| Compound | Space group | Theory | Result |
|---|---|---|---|
| Cs2AgBr4 | I4/mmm | r²SCAN+rVV10 | magnetic moment per formula unit 0.00 μB |
| RbOsO₃ | P6₃/mmc, hexagonal | r2SCAN | total magnetic moment 0.00 μB/formula unit |